Simulation summary

1. C2H6KN4O4P [Fdd2, No. 43]: r2SCAN+rVV10 shortest N–H bond length 1.01 Å, shortest C–O bond length 1.26 Å, shortest P–O bond length 1.50 Å, shortest K–O bond length 2.80 Å